Computed values

Formula & Space group & Case & Method & Remark & Result \\
\hline
Sr-La-Ni-Ga compound SrLa₂Ni₄Ga₂ & C2/m & - & r2SCAN & - & stiffness matrix element C46 7.5 GPa \\
rubidium palladium silver fluoride (Rb₂PdAgF₆) & I4/mmm & - & WC & - & average DOS within approximately ±0.4 eV of the Fermi level 0.281 states/eV per atom \\
barium tungsten phosphide (BaW₂P₂) & I4/mmm & - & r2SCAN & - & formation energy per atom -0.60 eV per atom \\
Tm-Ni-Ga compound TmNiGa₄ & Cmcm & - & r2SCAN & - & stiffness matrix element C11 175 GPa; stiffness matrix element C12 51.5 GPa; stiffness matrix element C13 87.4 GPa; stiffness matrix element C22 198 GPa; stiffness matrix element C23 62.0 GPa; stiffness matrix element C33 148 GPa \\
Ba2Ca3Mg2 & Cmmm & (110) surface, ending in Ca over Ba & r2SCAN & - & vacuum work function 2.77 eV \\
Li₂Mg₂RuPdSn₂ & P4̄m2 & 99Ru nuclear gamma resonance (NGR) spectrum & r2SCAN & - & ruthenium isomer shift referenced to metallic ruthenium -0.48 mm/s; nuclear quadrupole coupling constant of ruthenium -0.05 mm/s; main component V_zz of the EFG tensor at Ru -0.66 ×10²¹ V/m²; EFG asymmetry (Ru) 0.00 \\
Ca3Hg2Ga & P4/mmm & - & optB86b-vdW & - & average DOS within approximately ±0.2 eV of the Fermi level 0.515 states/eV per atom \\
rubidium cerium plutonium sulfide (Rb₃CePu₂S₆) & C2/m & - & r²SCAN+rVV10 & - & E_hull 0.0 meV per atom; cohesion energy 4.74 eV per atom; mass per unit volume 5.18 g/cc; ΔH_f (incl. SOC) -2.000 eV per atom \\
K₄P₂O₇ & P6₃/mmc & (101̄0) face, terminated by half a layer of K over 4 O, from the bulk band edges & HSE06 & - & E_vac − E_VBM 5.12 eV \\
CaMgGe & Pnma & at 600 K & r2SCAN & - & a-axis lattice thermal conductivity 2.3 W/mK; κ_lat (b axis) 2.4 W/mK; κ_L,c 2.2 W/mK \\
palladium platinum silicide (Pd₂Pt₅Si₃) & Cmc2₁ & - & r2SCAN & - & density of states at the Fermi level with spin-orbit coupling 0.38 per eV per atom \\
Cs-Au compound Cs₁₅Au₁₆ & Pmm2 & (010) face & r2SCAN & - & specific surface energy 0.19 J/m2 \\
strontium ruthenium copper nitride (Sr₂RuCuN) & P4/mmm & - & r2SCAN & - & real part ε_1 of the complex permittivity for 633 nm light -2.8; imaginary dielectric function ε_2(633 nm) 11 \\
hexagonal LaBr3 & P63/m & neutral O interstitial, 24-atom cell, Br-rich & SevenNet-l3i5 (machine-learned potential) & - & energy of formation -0.07 eV \\
B2 PrCd & - & - & r2SCAN & - & bulk modulus B 51 GPa \\
indium gallium aluminum phosphide (In₂GaAl₂P₅) & I4̄m2 & - & r²SCAN+SOC & - & computed band gap 1.82 eV \\
Mg6Rh5Zn & Immm & - & r2SCAN & - & Rh 4d orbital occupancy per atom 8.9; band center ε_4d − E_F of occupied Rh states -1.87 eV; Zn 3d orbital occupancy per atom 10; band center ε_3d − E_F of occupied Zn states -7.43 eV \\
K4RaH6 & Cmcm & - & r2SCAN & - & closest K–H contact distance 2.60 Å; closest Ra–H contact distance 2.70 Å \\
sodium copper manganese selenide (NaCuMnSe₂) & Cm & (001) in-plane biaxial strain of -0.8% & PBEsol & doubtful & m_e* 0.20 m₀ \\
C₇H₄BClF₃KO & P2₁/c & - & r²SCAN+SOC & - & r2SCAN band gap with spin-orbit coupling 2.99 eV \\
uranium titanium germanide (U₃TiGe₅) & P6₃/mcm & (101̄0) face & r2SCAN & - & CH₄ adsorption energy ΔE_ads in the molecular state from r2SCAN -0.36 eV \\
beta-CaAlF₅ & - & electron carriers & r²SCAN+SOC & - & 600 K Seebeck coefficient when doped to 1e+18 carriers per cubic centimeter -511 uV/K; 600 K Seebeck coefficient when doped to 1e+19 carriers per cubic centimeter -314 uV/K; 600 K Seebeck coefficient when doped to 1e+20 carriers per cubic centimeter -137 uV/K \\
GeSb₂Te₄ & R3m & point defect Ni_Ge & r²SCAN+rVV10 with HSE06 band edges & - & (0/-1) charge transition level above the VBM 0.10 eV; (0/-1) charge transition level below the CBM 0.30 eV; (-1/-2) charge transition level above the VBM 0.10 eV; (-1/-2) charge transition level below the CBM 0.30 eV \\
Ir-Rh compound Ir₂Rh & Immm & - & PBEsol & - & average DOS within approximately ±0.4 eV of the Fermi level 1.008 states/eV per atom \\